At the DFT-r2SCAN level, o-MAX TiMo2AlC2 shows a cell volume of 144.8 Å³ and a number of formula units Z of 2.

At the DFT-r2SCAN level, LuTiF6 in Fm-3m shows a volume of the unit cell (32 atoms) of 552.0 Å³.

At the DFT-PBEsol level, CaLa2Zn in P4/mmm, No. 123 shows a volume of the unit cell of 125.9 Å³, a number of formula units Z of 1 and a volume per atom of 31.47 Å³.

According to DFT-r2SCAN, AlGa4Sb3As2 in R3m, No. 160 has a conventional cell volume (hexagonal axes) of 797.3 Å³ and a number of formula units Z of 3.

At the BEEF-vdW level, WMo2Ru5 in Fmm2, No. 42 shows a unit cell volume (32 atoms) of 470.0 Å³.

According to r²SCAN+rVV10, CsNa3In4Te8 in Cc, No. 9 has a conventional cell volume of 2413 Å³ and a number of formula units Z of 4.

According to DFT-r2SCAN, ThMn2Ge2 in I4/mmm, No. 139 has a unit cell volume of 188.6 Å³ and a number of atoms in the cell of 10.

At the DFT-PBEsol level, L21 FeCo2Si shows a unit-cell volume of 170.5 Å³ and a number of formula units Z of 4.